Computed values

PtCu$_{4}$Ga (P-3m1) by r²SCAN → shortest Cu–Cu distance 2.46 Å, NN Pt–Ga separation 2.53 Å
CaAl$_{2}$ (Imma) by r²SCAN → computed E$_{g}$ 0.00 eV
SrSnTeO$_{6}$ (P312), Sn$_\text{Te}$, in the growth that favours it most by r²SCAN with HSE06 band edges (remark: further charges may be stable) → formation energy at the VBM for charge state -1 5.57 eV, formation energy at the VBM for charge state -2 8.23 eV
ordered ScIrGa$_{0.5}$Al$_{1.5}$ (Cm) by r²SCAN → perceptual lightness L* 78, CIELAB a* 0.00, CIELAB b* (+ yellow, − blue) 7, chroma C* 7
Sc$_{2}$MgPd$_{4}$Ga (P4/mmm) by r²SCAN → G 34.4 GPa, Young modulus 94.6 GPa, ν 0.37, D$_{calc}$ 7.73 g/cm^3, incompressibility K 125 GPa, A^U 1.3
Mo$_{2}$AlC MAX phase by r²SCAN → G 129 GPa, Young modulus 322 GPa, ν 0.24, D$_{calc}$ 7.26 g/cm^3, incompressibility K 208 GPa, A^U 0.12
TaV$_{5}$C$_{4}$ (C2/m) by r²SCAN → C11 475 GPa, C12 117 GPa, C13 138 GPa, C22 503 GPa, C23 157 GPa, C33 410 GPa
Ni5B2 (Cmmm) by r²SCAN → computed E$_{g}$ 0.00 eV
Ni$_{2}$TaAl (P6$_{3}$/mmc) by r²SCAN → bulk modulus 208 GPa
wurtzite aluminium nitride, (Li$_\text{Al}$–C$_\text{N}$) defect complex by HSE (remark: C_N–Li_Al(+4) can rearrange into a lower defect; C_N–Li_Al(+4) may not be converged; C_N–Li_Al(+3) can rearrange into a lower defect; C_N–Li_Al can rearrange into a lower defect) → transition level (4+/3+) above E$_{v}$ 0.79 eV, transition level (4+/3+) below E$_{c}$ 4.81 eV
CoBi3 (P2/c), double counting: fixed, bands: r2scan, kelvin: 600 by r²SCAN+DMFT at 600 K with a fixed double counting → relative DMFT spectral weight of the magnetic ions at the poorer gap edge (taken as 0 for no gap or a gap set by a wide band) 0.00 %
Ca2GeSi (P21/m) by r²SCAN → C11 98.2 GPa, C12 28.3 GPa, C13 29.6 GPa, C22 117 GPa, C23 28.3 GPa, C33 102 GPa
SrCu$_{2}$AgSb$_{2}$ (P-3m1) by r²SCAN → ε″ (interband, 3 eV) 14, ε″ (interband, 5 eV) 7.5
BaZnOTe (P6$_{3}$mc) by GW (G0W0@r²SCAN) → computed E$_{g}$ 3.35 eV
Mg$_{4}$Nb$_{2}$O$_{9}$(0001) covered by TiRu(111) by r²SCAN+rVV10 with HSE06 band edges (remark: this method failed a lab check: a barrier's change between two metals on one substrate) → electron barrier height 1.05 eV, hole barrier height 4.19 eV
LaMg$_{6}$Ge$_{2}$ (P4/mmm) by r²SCAN → ε″ (interband, 0.5 eV) 65, ε″ (interband, 0.75 eV) 60, ε″ (interband, 1 eV) 50, ε″ (interband, 1.25 eV) 38, ε″ (interband, 1.5 eV) 33, ε″ (interband, 2 eV) 29
HfRh$_{5}$ (Cmmm), +1% biaxial strain in the (001) plane by PET-OMAD-S (machine-learned potential) → average volume per atom 14.5 Å^3/atom
Y3Mg2Au3In (Amm2), (011) surface, ending in YMg over Au by r²SCAN → vacuum work function 3.54 eV
YPtAgAu (F-43m) by r²SCAN → ε″ (interband, 3 eV) 9.0, ε″ (interband, 5 eV) 6.5
TiRhSn (P-62m) by r²SCAN → wavelength of the dip in reflectivity 430 nm, reflectivity at the dip 51 %
Rh$_{3}$Co$_{2}$ (R-3m) by GGA-PBEsol → density of states within about 0.2 eV of the Fermi energy 1.296 states/eV per atom, spin polarisation near the Fermi level -12.51 %, maximum site-projected spin moment 1.818 μ_B
Cu$_{2}$CdGeSe$_{2}$S$_{2}$ (C2), self-localized hole by r²SCAN (remark: no self-trapped carrier was found) → E$_{ST}$ 0.00 eV
YRu4Sn6 (I-42m) by r²SCAN → G 62.4 GPa, Young modulus 162 GPa, ν 0.29, D$_{calc}$ 8.66 g/cm^3, incompressibility K 131 GPa, A^U 0.04
Y$_{2}$CuSb (Amm2) by r²SCAN → NN Cu–Sb separation 2.73 Å, NN Y–Cu separation 2.96 Å